Simulation summary

Calculations on MgLa2Te4 (R-3m) with r2SCAN+rVV10 yield a volume per atom of 35.7 Å³/atom.

Calculations on Ag2InF5 (Cmcm) with r2SCAN + SOC (remark: The undoped crystal's own electrons and holes change the coefficient by 10 μV/K or more up to 10¹⁸ per cm³ at 900 K, and the second set's often at heavier doping and lower temperature too. Those values hang on the gap, and on giving electrons and holes the same relaxation time. r2SCAN usually makes a gap too narrow. HSE06 gives these bands a gap of 2.95 eV; The holes are so heavy that they may hop rather than move in bands, which the calculation assumes) yield a Seebeck coefficient S (undoped, DOS scattering, 900 K) of -830 μV K⁻¹.

Calculations on holes in BaSr4O5 (C2/m) with HSE06 + SOC yield a maximum power factor divided by relaxation time at 300 K of 20 ×10¹⁰ W/(m K² s), a maximum power factor divided by relaxation time at 600 K of 27 ×10¹⁰ W/(m K² s) and a maximum power factor divided by relaxation time at 900 K of 27 ×10¹⁰ W/(m K² s).

With r2SCAN + SOC, we obtain for hole carriers in luzonite-type InGa3As4 (remark: The undoped crystal's own electrons and holes change the coefficient by 10 μV/K or more up to 10¹⁸ per cm³ at 600 K and up to 10¹⁹ at 900 K, and the second set's often at heavier doping and lower temperature too. Those values hang on the gap, and on giving electrons and holes the same relaxation time. r2SCAN usually makes a gap too narrow. HSE06 gives these bands a gap of 0.89 eV) a Seebeck coefficient α for a doping density of 1e+18/cm³ at 300 K of 446 μV K⁻¹, a Seebeck coefficient α for a doping density of 1e+19/cm³ at 300 K of 254 μV K⁻¹, a Seebeck coefficient α for a doping density of 1e+20/cm³ at 300 K of 103 μV K⁻¹ and a Seebeck coefficient α for a doping density of 1e+21/cm³ at 300 K of 40 μV K⁻¹.